First-principles data

PBEsol gives Ba substituting for Sr in SrH2O2 in Pnma (1 in 8) a theoretical maximum bandgap in the neighbourhood of the Fermi energy of 4.054 eV and a theoretical energy separation between the highest filled and lowest empty states of 4.054 eV.